Simulation summary

With DFT (r2SCAN), we obtain for AgHg2GaS4 (I-42m, No. 121) a volume of the conventional unit cell (Z = 2) of 379.5 Å³ and a volume per atom of 23.72 Å³.